Computed values

Formula & Symmetry & System & Theory & Remark & Result \\
\hline
monoclinic Ag$_{2}$AuF$_{6}$ & P2$_{1}$/c & - & DFT-HSE06 & - & calculated E$_{g}$ 0.27 eV \\
alpha-MnS & Fm-3m & - & DFT-r2SCAN & - & orientation-averaged linear CTE (100 K) 9.2 10⁻⁶/K; orientation-averaged linear CTE (200 K) 13.4 10⁻⁶/K; orientation-averaged linear CTE (300 K) 14.6 10⁻⁶/K; orientation-averaged linear CTE (400 K) 15.0 10⁻⁶/K; orientation-averaged linear CTE (500 K) 15.2 10⁻⁶/K; orientation-averaged linear CTE (700 K) 15.4 10⁻⁶/K \\
tetragonal Yb$_{2}$Fe$_{3}$Si$_{5}$ & P4/mnc & - & DFT-r2SCAN & - & mean net atomic charge of Yb from Bader analysis 1.36 e; mean net atomic charge of Fe from Bader analysis -0.32 e; mean net atomic charge of Si from Bader analysis -0.35 e \\
LiHg2GaTe4 & I-42m & - & DFT-PBEsol & without LO-TO splitting & highest Γ-point phonon frequency 313 1/cm \\
trigonal MgAl$_{2}$C$_{2}$(0001) contacted by B2 HoMg(111) & - & - & r2SCAN+rVV10 with HSE06 band edges & this method failed a lab check: a barrier's change between two metals on one substrate; 4f levels left out & n-type Schottky barrier 1.52 eV; p-type Schottky barrier 1.00 eV \\
orthorhombic TiSn$_{3}$O$_{8}$ & Immm & - & DFT-r2SCAN & - & 44 component of the elastic stiffness tensor in Voigt notation 40.0 GPa; 55 component of the elastic stiffness tensor in Voigt notation 99.0 GPa; 66 component of the elastic stiffness tensor in Voigt notation 111 GPa \\
tetragonal MnC4N6 & P4_2/mnm, no. 136 & - & DFT-r2SCAN & without LO-TO splitting & highest Γ-point phonon frequency 2327 1/cm \\
tetragonal YNi$_{47}$Cu$_{16}$ & I4/mmm & - & DFT-r2SCAN & the magnetic order is undecided & site magnetic moment (max.) 0.67 Bohr magnetons; spontaneous magnetization 0.42 T; abs(P(E$_{F}$)) 56 % \\
trigonal Ba$_{3}$CdTa$_{2}$O$_{9}$ & P$\bar{3}$m1 & barium vacancy (VBa), Wyckoff 2d, x = 1/3, y = 2/3, z = 0.34 & r2SCAN with HSE06 band edges & further charges may be stable & (2+/-) level relative to the valence band maximum 0.73 eV; (2+/-) level's depth below the conduction band minimum 4.36 eV; (-/2-) level relative to the valence band maximum 1.00 eV; (-/2-) level's depth below the conduction band minimum 4.09 eV \\
monoclinic ordered PbZr$_{0.75}$Ti$_{0.25}$O$_{3}$ & Pm & electrons & r2SCAN with spin–orbit coupling & - & absolute Seebeck coefficient S(T = 300 K) at doping level N = 1e+18 cm⁻³ -421 μV/K; absolute Seebeck coefficient S(T = 300 K) at doping level N = 1e+19 cm⁻³ -236 μV/K; absolute Seebeck coefficient S(T = 300 K) at doping level N = 1e+20 cm⁻³ -138 μV/K; absolute Seebeck coefficient S(T = 300 K) at doping level N = 1e+21 cm⁻³ -79 μV/K \\
monoclinic Sr$_{2}$P$_{2}$S$_{6}$ & P2$_{1}$/c & chlorine substituting for sulfur (ClS), Wyck. 4e, frac. coords [0.36, 0.5, 0.26] & r2SCAN with HSE06 band edges & further charges may be stable & (+/0) level relative to the valence band maximum 2.09 eV; donor ionization energy (+/0) 2.18 eV; acceptor ionization energy (0/-) 2.14 eV; (0/-) level's depth below the conduction band minimum 2.13 eV \\
α-quartz GeO2 & P3121 & vacancy of Ge next to interstitial H & DFT-HSE06 & v_Ge–H_i(-3) may not be converged; v_Ge–H_i can rearrange into a lower defect; shallow levels aren't counted & minimum stable charge -3 e \\
Cs4CeAc3S8 & R-3m & - & r2SCAN+rVV10 & - & E(VB) − E(VB−1) in the spin channel of the valence-band maximum 1.90 eV; energy spacing ΔE between the α- and β-spin valence-band tops 1.92 eV \\
ScFe2Ga2C & P4/mmm & - & DFT-r2SCAN & - & mean net atomic charge of Sc from Bader analysis 1.55 e; mean net atomic charge of Fe from Bader analysis 0.32 e; mean net atomic charge of Ga from Bader analysis -0.43 e; mean net atomic charge of C from Bader analysis -1.33 e \\
trigonal ordered Rb$_{0.5}$Cs$_{0.5}$ZnAs & P$\bar{3}$m1 & - & r2SCAN+D3(BJ) & doubtful: it includes the strain energy of another functional's geometry & ΔH$_{f}$ -0.56 eV per atom \\
trigonal BaAg$_{2}$MnV$_{2}$O$_{8}$ & P$\bar{3}$ & start: r²SCAN & spin-polarised G₀W₀@r2SCAN (with r2SCAN+U's spin-orbit coupling added) & - & QP gap E$_{g}$ (G0W0/r2SCAN, with spin-orbit interaction) 3.00 eV; exchange splitting of the conduction band edge from G0W0 on top of r2SCAN including spin-orbit coupling 0.05 eV; energy of the lowest unoccupied d level above the conduction band minimum (G0W0 on r2SCAN, with SOC) 0.26 eV \\
monoclinic Pd$_{8}$Ga$_{2}$Sn & C2/m & - & DFT-r2SCAN & - & DOS at the Fermi level (SOC included) 0.36 per eV per atom \\
monoclinic BSF & P2$_{1}$/m & temperature: 300 K & r2SCAN+rVV10 & - & 50% quantile of the κ$_{L}$-weighted phonon frequency distribution 130 1/cm; 90% quantile of the κ$_{L}$-weighted phonon frequency distribution 379 1/cm \\
trigonal Ti$_{2}$TaV$_{3}$C$_{4}$ & P$\bar{3}$m1 & under 12 GPa & DFT-r2SCAN & - & volume strain ε$_{V}$ -5.415 % \\
BiSe2 & P-1 & at 3 GPa & rVV10 & - & longest Bi–X distance (X = first-shell neighbor) 3.325 Å; volume strain ε$_{V}$ -9.541 % \\
CrMn2Pt9 & P4/mmm & - & DFT-r2SCAN & - & B$_{0}$ 232 GPa \\
trigonal Sr$_{3}$Al$_{2}$WO$_{9}$ & P$\bar{3}$m1 & electrons & r2SCAN with spin–orbit coupling & - & absolute Seebeck coefficient S(T = 600 K) at doping level N = 1e+18 cm⁻³ -733 μV/K; absolute Seebeck coefficient S(T = 600 K) at doping level N = 1e+19 cm⁻³ -536 μV/K; absolute Seebeck coefficient S(T = 600 K) at doping level N = 1e+20 cm⁻³ -345 μV/K; absolute Seebeck coefficient S(T = 600 K) at doping level N = 1e+21 cm⁻³ -184 μV/K \\
monoclinic SrNiP$_{2}$O$_{7}$ & P2$_{1}$/c & temperature: 300 K & r2SCAN+U & - & phonon frequency at 50% of cumulative κ$_{lat}$ (grain size 100 nm) 63 1/cm; phonon frequency at 90% of cumulative κ$_{lat}$ (grain size 100 nm) 170 1/cm \\
monoclinic Rb$_{3}$PrPm$_{2}$O$_{6}$ & C2/m & - & DFT-r2SCAN & 4f levels left out & calculated E$_{g}$ 3.86 eV \\
tetragonal Ag$_{2}$Ir$_{5}$ & I4/mmm & - & DFT-r2SCAN & - & lowest zone-centre optic mode frequency (negative when imaginary) 59.45 1/cm \\
orthorhombic GeO & Pca2$_{1}$ & - & r2SCAN+rVV10 and r2SCAN & - & 44 component of the elastic stiffness tensor in Voigt notation 14.9 GPa; 55 component of the elastic stiffness tensor in Voigt notation 42.1 GPa; 66 component of the elastic stiffness tensor in Voigt notation 7.3 GPa \\
rhombohedral ordered GeTe$_{0.875}$Se$_{0.125}$ & R3m & self-trapped hole & r2SCAN+rVV10 & no self-trapped carrier was found & self-trapping energy 0.00 eV \\
orthorhombic Ca$_{2}$Sn & - & - & DFT-r2SCAN & - & bulk-to-shear modulus ratio 1.68; longitudinal wave speed c$_{L}$ 4.12 km s⁻¹; sound velocity v$_{T}$ (shear mode) 2.37 km s⁻¹; average sound speed v$_{avg}$ 2.63 km s⁻¹; characteristic Debye temperature Θ 247 K; lower limit of lattice thermal conductivity 0.49 W m-1 K-1 \\
m-ZrO$_{2}$ & - & iron interstitial defect ($\mathrm{Fe_{i}}$) & r2SCAN with HSE06 band edges & further charges may be stable & unpaired electron count at charge +4 4; unpaired electron count at charge +3 3; unpaired electron count at charge 0 2; unpaired electron count at charge -1 1; unpaired electron count at charge -2 0.00 \\
SrMg5P4 & P-3m1 & (10-12) surface, ending in Mg over Mg and P, from the bulk band edges & DFT-HSE06 & - & surface ionisation energy 4.00 eV \\
I-42d CuGaTe2(110) on P-62m SrAs(10-10) & - & - & r2SCAN+rVV10 with HSE06 band edges & - & valence band discontinuity ΔE$_{v}$ (positive if higher in CuGaTe$_{2}$) 0.154 eV; conduction band discontinuity ΔE$_{c}$ (positive if higher in CuGaTe$_{2}$) 0.782 eV \\
tetragonal Hf$_{2}$MoAl & P4/mmm & - & DFT-r2SCAN & - & real part of the dielectric constant at a wavelength of 633 nm 10; absorptive part ε$_{2}$ of the complex permittivity for 633 nm light 19 \\